Computed values

Compound, Symmetry, Method, Remark, Result
LaTaO4(100)/cubic ZnS(110) heterostructure, -, r²SCAN+rVV10 with HSE06 band edges, -, valence band offset (LaTaO4 relative to ZnS) -1.55 eV; conduction band offset (LaTaO4 relative to ZnS) 0.04 eV
cubic TaMnCoAl, No. 216, r²SCAN + spin-orbit coupling, "The undoped crystal's own electrons and holes change the coefficient by 10 μV/K or more up to 10¹⁹ per cm³ at 600 K and up to 10²⁰ at 900 K, and the second set's often at heavier doping and lower temperature too. Those values hang on the gap, and on giving electrons and holes the same relaxation time. HSE06 gives these bands a gap of 1.33 eV", intrinsic conductivity normalised by the relaxation time τ at 300 K 0.00093 ×10¹⁸ per Ω m s; intrinsic conductivity normalised by the relaxation time τ at 600 K 0.23 ×10¹⁸ per Ω m s; intrinsic conductivity normalised by the relaxation time τ at 900 K 2.0 ×10¹⁸ per Ω m s
RbF(100)/ZnSe(100) heterostructure, -, r²SCAN+rVV10 with HSE06 band edges, -, valence band offset (RbF relative to ZnSe) -4.13 eV; conduction band offset (RbF relative to ZnSe) 1.27 eV
tetragonal ordered GaP0.5As0.25Sb0.25, No. 82, r²SCAN, -, calculated density 4.900 g/cc; mean nearest-neighbour distance 2.413 Å; unit-cell parameter a 5.678 Å; c-axis lattice parameter 11.30 Å; mean Ga-site bond distance (CN = 4) 2.458 Å
tetragonal Sr2Cu3O4I2, No. 139, r²SCAN+U, -, μ_0M_s 0.053 T
BaSr/a-SiO2 stack, -, r²SCAN with HSE06 band edges, a learned potential made the glass; doubtful, p-type Schottky barrier height 6.355 eV
cubic CrRuIrAl, No. 216, r²SCAN, -, antiferromagnetic ordering temperature 35 K; magnetic transition temperature from mean-field theory (MFT) 96 K; TCW -393 K; maximum magnon velocity 23 km s⁻¹
tetragonal K2Li2TiSe4, No. 121, r²SCAN+rVV10 shifted to the HSE06 gap, -, direct absorption edge (α = 1 μm⁻¹) 3.42 eV; calculated onset energy in excess of the band gap Eg 0.19 eV; direct absorption edge (α = 10 μm⁻¹) 3.55 eV; direct absorption coefficient at 589 nm 0.00 per μm; ideal solar cell efficiency for a 0.5 μm thick absorber with direct absorption only 1.5 %
GdCu2O4, C2/c, r²SCAN+U, "not an altermagnet, but too close in energy to one to be ranked", current spin polarization along the optimal direction 0.00 %; maximum altermagnetic splitting ΔE_max 0.00 eV; average AM spin splitting 0.000 eV
trigonal NbMo3C2N2, No. 164, PBEsol, without LO-TO splitting, highest optical phonon frequency at Γ 711 cm-1
triclinic SrCaCo(PO4)2, No. 2, r²SCAN+U, -, mean on-site interatomic force constant (IFC) for Sr 98 N/m; mean on-site interatomic force constant (IFC) for Ca 159 N/m; mean on-site interatomic force constant (IFC) for Co 170 N/m; mean on-site interatomic force constant (IFC) for P 997 N/m; mean on-site interatomic force constant (IFC) for O 325 N/m
monoclinic ordered Y2As0.5Sb0.5Bi, No. 10, PBEsol, -, Debye temperature (elastic) 251.4 K